{"formula": "orthorhombic SrCaSn(001)/rhombohedral KLaS2(10-11) heterojunction", "xc": "r2SCAN+rVV10 with HSE06 band edges", "valence band offset ΔEv (positive if lower in KLaS2) [eV]": 3.14, "conduction band offset ΔEc (positive if lower in KLaS2) [eV]": 0.32}